First-principles data

Formula & Space group & System & Method & Remark & Result \\
\hline
Ir$_3$RuLa$_2$As$_4$ & P-4m2 & - & r²SCAN & - & mean Bader charge (La) 1.60 e; mean Bader charge (Ru) -0.22 e; mean Bader charge (Ir) -0.81 e; mean Bader charge (As) -0.14 e \\
SbSe$_2$ & Cmc2$_1$ & - & r2SCAN+rVV10 & - & bulk modulus 26 GPa \\
NbP6O12 & R-3 & +1.2% biaxial strain in the (0001) plane & LDA & - & density of states within about 0.4 eV of the Fermi level 0.280 states/eV per atom \\
Rh$_2$RuFe & I4/mmm & - & r²SCAN & - & states at the Fermi level 0.93 per eV per atom \\
HgMgS$_2$ & R-3m & - & PBEsol & - & lowest optical phonon at the zone centre (negative if imaginary) 82.90 cm⁻¹; mean electronic relative permittivity 6.035; long-wavelength refractive index (mean over directions) 2.457; birefringence (extraordinary less ordinary index) 0.909 \\
Ca2AgGa6 & C2/m & - & r²SCAN & - & energy of formation -0.36 eV per atom \\
KMnPaSe4 & P21/m & - & r2SCAN+rVV10 & - & energy above hull 60 meV/atom; cohesive energy 4.48 eV/atom; density 5.52 g/cm³; formation energy with spin-orbit coupling -1.337 eV/atom \\
PtFe$_4$Mo & F-43m & - & r²SCAN & - & states at the Fermi level 0.58 per eV per atom \\
Sn$_{15}$PdZn$_{16}$O$_{48}$ & R3 & - & r2SCANh & - & calculated band gap with spin-orbit coupling 3.07 eV; density 6.93 g/cm³; energy above competing phases 40 meV/atom \\
AlNi$_2$Y$_6$ & Immm & - & r²SCAN & - & unscreened plasma energy of free electrons 1.64 eV; least unscreened plasma energy over polarisations 1.48 eV; lowest plasmon 12.64 eV; plasmonic quality −ε1/ε2 at 633 nm 0.27; sunlight absorbed by an opaque piece 43 %; daylight through a 10 nm film 29 % \\
AlScN$_2$ & I4$_1$/amd & - & PBEsol & - & volume 9.9 Å³ per atom \\
GaSr$_3$Na$_3$As$_4$ & P6$_3$mc & - & r2SCAN+rVV10 & - & quadrupole coupling size (Sr) 20.0 MHz; highest NQR line (Sr) 3.06 MHz; field gradient Vzz (Ga) 3.00 ×10²¹ V/m²; field gradient's asymmetry (Ga) 0.00; quadrupole coupling size (Ga) 12.4 MHz; highest NQR line (Ga) 6.20 MHz \\
PuH$_2$CP$_2$O$_6$ & C2/m & - & r²SCAN & - & energy above hull 67 meV/atom; cohesive energy 5.34 eV/atom; density 4.92 g/cm³; formation energy with spin-orbit coupling -2.069 eV/atom \\
yttrium tantalate (001)/gallium phosphide (110) heterojunction & - & - & r2SCAN+rVV10 with HSE06 band edges & - & valence offset (film less substrate) -3.55 eV; conduction offset (film less substrate) -0.131 eV \\
Cd$_2$Na$_3$SbS$_6$ & C2/m & - & r2SCAN with spin–orbit coupling & - & valence spin splitting 0.00 meV; valence spin splitting coefficient α 0.00 eV Å; conduction spin splitting 0.00 meV; conduction spin splitting coefficient α 0.00 eV Å \\
Sn$_2$Ir & Fm-3m & - & G0W0@r2SCAN & - & lifetime of electrons at 2 eV by G0W0 11.3 fs; inelastic mean free path of electrons at 2 eV by G0W0 8.1 nm; inelastic mean free path of electrons at 5 eV by G0W0 2.8 nm; lifetime of holes at 2 eV by G0W0 7.3 fs; inelastic mean free path of holes at 2 eV by G0W0 2.4 nm \\
Sn3Se2Te & P21/m & on the lattice of Pb3Se2Te & PBEsol & - & calculated band gap 0.00 eV \\
Ta4GaC2As & P-6m2 & - & r²SCAN & metallic, and in good metals electrons carry most of the heat & electronic thermal conductivity by Wiedemann Franz at 300 K 38 W/(m K); bulk over shear modulus 1.72; longitudinal sound speed 5.43 km/s; transverse sound speed 3.11 km/s; mean sound speed 3.45 km/s; Debye temperature 424 K; minimum lattice thermal conductivity 1.1 W/(m K) \\
NbTa$_2$O$_8$ & C2 & - & HSE06 & - & calculated band gap 3.73 eV \\
MoCl3 & P63/mcm & - & r2SCAN+U+rVV10 & - & shear modulus 6 GPa; Young's modulus 15 GPa \\
MgInCr4Se8 & F-43m & - & r²SCAN & - & log moment slope with log volume 0.46; hydrostatic bulk modulus 66.8 GPa \\
Au$_2$Zr & I4/mmm & - & SCAN & - & energy of formation -0.82 eV per atom \\
Bi$_6$TiO$_{16}$P$_2$ & C2 & p-type transport & HSE06 with spin–orbit coupling & - & Seebeck coefficient at 300 K (doping 1e+18 per cm³) 736 μV/K; Seebeck coefficient at 300 K (doping 1e+19 per cm³) 538 μV/K; Seebeck coefficient at 300 K (doping 1e+20 per cm³) 340 μV/K; Seebeck coefficient at 300 K (doping 1e+21 per cm³) 147 μV/K \\
V$_4$InTe$_8$ & F-43m & - & r2SCAN+rVV10 & - & net moment 0.54 μB per atom \\